Y2Cu3AgGa4 (P-4m2) | r2SCAN | computed energy gap: 0.00 eV
SbS2 (C2/m), (001) plane strained biaxially by +3%, remaining dimensions unchanged | GW (G0W0 from r²SCAN) | computed energy gap: 1.62 eV